formula; space group; functional; result
La2YMg3Ir2Pt; Amm2; r2SCAN meta-GGA; "electric field gradient V_zz at La 3.02 ×10²¹ V/m²; La quadrupolar coupling magnitude 15.0 MHz; highest nuclear quadrupole resonance frequency of lanthanum 3.21 MHz; electric field gradient V_zz at Y -3.11 ×10²¹ V/m²; asymmetry parameter of the electric field gradient at Y 0.71"
La3Ge7; Cmmm; r2SCAN meta-GGA; "La 5d projected DOS at the Fermi level (states/eV per La atom) 0.36; La 4f projected DOS at the Fermi level (states/eV per La atom) 0.11; Ge 4s projected DOS at the Fermi level (states/eV per Ge atom) 0.044; Ge 4p projected DOS at the Fermi level (states/eV per Ge atom) 0.39"